| Compound | Symmetry | Theory | Result |
|---|---|---|---|
| monoclinic LaCuTe<sub>2</sub> | P2/m, #10 | r²SCAN+rVV10 | mean Bader charge (La) 1.67 e; mean Bader charge (Cu) 0.18 e; mean Bader charge (Te) -0.93 e |
| orthorhombic CoTeI | Pmmn, #59 | r²SCAN+rVV10 | mean Bader charge (Co) 0.30 e; mean Bader charge (Te) -0.02 e; mean Bader charge (I) -0.28 e |
| triclinic RbAlAs<sub>2</sub>O<sub>7</sub> | P-1, #2 | r2SCAN meta-GGA | mean Bader charge (Rb) 0.89 e; mean Bader charge (Al) 2.62 e; mean Bader charge (As) 2.86 e; mean Bader charge (O) -1.32 e |
| monoclinic C<sub>6</sub>H<sub>6</sub>Cl<sub>2</sub>KNO<sub>3</sub>S | P2<sub>1</sub>/c, #14 | r²SCAN+rVV10 | mean Bader charge (Cl) -0.15 e |
| tetragonal YPtZnAl<sub>2</sub> | I4mm, #107 | r2SCAN meta-GGA | mean Bader charge (Y) 1.77 e; mean Bader charge (Pt) -3.21 e; mean Bader charge (Zn) -1.49 e; mean Bader charge (Al) 1.47 e |
| CoTe2O5 | Pnma | r²SCAN+U | mean Bader charge (Co) 1.45 e; mean Bader charge (Te) 2.40 e; mean Bader charge (O) -1.25 e |
| monoclinic NH<sub>4</sub>YbP<sub>2</sub>O<sub>7</sub> | P2<sub>1</sub>/c, #14 | r2SCAN meta-GGA | mean Bader charge (N) -1.17 e; mean Bader charge (H) 0.51 e; mean Bader charge (Yb) 2.30 e; mean Bader charge (P) 3.88 e; mean Bader charge (O) -1.56 e |
| Sc2Mg2Ni3 | R-3m | r2SCAN meta-GGA | mean Bader charge (Sc) 1.44 e; mean Bader charge (Mg) 1.42 e; mean Bader charge (Ni) -1.91 e |
| rhombohedral Sr<sub>4</sub>AuBi<sub>2</sub> | R-3m, #166 | r²SCAN+rVV10 | mean Bader charge (Sr) 1.33 e; mean Bader charge (Au) -1.32 e; mean Bader charge (Bi) -2.00 e |
| tetragonal Pd<sub>9</sub>CuAu<sub>2</sub> | P4/mmm, #123 | r2SCAN meta-GGA | mean Bader charge (Pd) 0.00 e; mean Bader charge (Cu) 0.31 e; mean Bader charge (Au) -0.15 e |
| trigonal CePdF<sub>6</sub> | P-31c, #163 | r2SCAN meta-GGA | mean Bader charge (Ce) 2.65 e; mean Bader charge (Pd) 1.42 e; mean Bader charge (F) -0.68 e |
| Zr3Bi | I-4 | r2SCAN meta-GGA | mean Bader charge (Zr) 0.59 e; mean Bader charge (Bi) -1.76 e |
| monoclinic C<sub>2</sub>H<sub>11</sub>N<sub>2</sub>O<sub>4</sub>P | P2<sub>1</sub>/c, #14 | r²SCAN+rVV10 | mean Bader charge (C) 0.32 e; mean Bader charge (H) 0.37 e; mean Bader charge (P) 3.86 e; mean Bader charge (O) -1.53 e; mean Bader charge (N) -1.21 e |
| Ta2C | Pnnm | r2SCAN meta-GGA | mean Bader charge (Ta) 1.04 e; mean Bader charge (C) -2.09 e |
| Tl3AgCr4O14 | C2/c | r2SCAN meta-GGA | mean Bader charge (Tl) 0.90 e; mean Bader charge (Ag) 0.91 e; mean Bader charge (Cr) 2.17 e; mean Bader charge (O) -0.88 e |
| tetragonal SrCdGeCl<sub>6</sub> | P4<sub>2</sub>nm, #102 | r²SCAN+rVV10 | mean Bader charge (Sr) 1.63 e; mean Bader charge (Cd) 1.25 e; mean Bader charge (Ge) 1.22 e; mean Bader charge (Cl) -0.68 e |
| rhombohedral GeSe | R3m, #160 | r2SCAN meta-GGA | mean Bader charge (Ge) 0.69 e; mean Bader charge (Se) -0.69 e |
| SrRu2Si2 | I4/mmm | r2SCAN meta-GGA | mean Bader charge (Sr) 1.41 e; mean Bader charge (Ru) -1.01 e; mean Bader charge (Si) 0.31 e |
| monoclinic Rb<sub>2</sub>Pt(H<sub>2</sub>O<sub>2</sub>)(CN)<sub>4</sub> | C2/c, #15 | r2SCAN meta-GGA | mean Bader charge (Rb) 0.90 e; mean Bader charge (Pt) 0.65 e; mean Bader charge (C) 0.87 e; mean Bader charge (O) -0.65 e; mean Bader charge (N) -1.47 e; mean Bader charge (H) 0.62 e |
| SrCa | Pmmn | r2SCAN meta-GGA | mean Bader charge (Sr) 0.58 e; mean Bader charge (Ca) -0.58 e |
| trigonal CsMgUBr<sub>6</sub> | P-31c, #163 | r²SCAN+U | mean Bader charge (Cs) 0.89 e; mean Bader charge (Mg) 1.72 e; mean Bader charge (U) 2.03 e; mean Bader charge (Br) -0.77 e |
| rhombohedral ordered MgSe<sub>0.5</sub>S<sub>0.5</sub> | R-3m, #166 | r2SCAN meta-GGA | mean Bader charge (Mg) 1.70 e; mean Bader charge (Se) -1.68 e; mean Bader charge (S) -1.72 e |
| Zn6Ga2Al | C2/m | r2SCAN meta-GGA | mean Bader charge (Zn) -0.09 e; mean Bader charge (Ga) -0.21 e; mean Bader charge (Al) 0.97 e |
| cubic CrMnIrGa | F-43m, #216 | r2SCAN meta-GGA | mean Bader charge (Cr) 0.67 e; mean Bader charge (Mn) 0.63 e; mean Bader charge (Ir) -1.58 e; mean Bader charge (Ga) 0.28 e |
| tetragonal CrMn<sub>3</sub>Rh<sub>12</sub> | P4/mmm, #123 | r2SCAN meta-GGA | mean Bader charge (Cr) 1.05 e; mean Bader charge (Mn) 0.91 e; mean Bader charge (Rh) -0.32 e |
| tetragonal HfRh<sub>4</sub>Zn<sub>2</sub>Ga | P4/mmm, #123 | r2SCAN meta-GGA | mean Bader charge (Hf) 1.75 e; mean Bader charge (Rh) -0.77 e; mean Bader charge (Zn) 0.37 e; mean Bader charge (Ga) 0.58 e |
| orthorhombic La<sub>4</sub>CuSi<sub>3</sub> | Pmm2, #25 | r2SCAN meta-GGA | mean Bader charge (La) 1.20 e; mean Bader charge (Cu) -1.01 e; mean Bader charge (Si) -1.26 e |
| monoclinic C<sub>9</sub>H<sub>12</sub>O<sub>5</sub> | P2<sub>1</sub>, #4 | r²SCAN+rVV10 | mean Bader charge (C) 0.55 e; mean Bader charge (H) 0.07 e; mean Bader charge (O) -1.17 e |
| tetragonal TiNi<sub>7</sub>Sb<sub>2</sub>As<sub>2</sub> | I4/mmm, #139 | r2SCAN meta-GGA | mean Bader charge (Ti) 1.47 e; mean Bader charge (Ni) -0.24 e; mean Bader charge (Sb) 0.26 e; mean Bader charge (As) -0.16 e |
| tetragonal V<sub>3</sub>Al | P4/mmm, #123 | r2SCAN meta-GGA | mean Bader charge (V) 0.10 e; mean Bader charge (Al) -0.30 e |
| orthorhombic Na<sub>2</sub>Tl | C222<sub>1</sub>, #20 | r2SCAN meta-GGA | mean Bader charge (Na) 0.71 e; mean Bader charge (Tl) -1.43 e |
| CeHTe | P-6m2 | r2SCAN meta-GGA | mean Bader charge (Ce) 1.70 e; mean Bader charge (H) -0.61 e; mean Bader charge (Te) -1.09 e |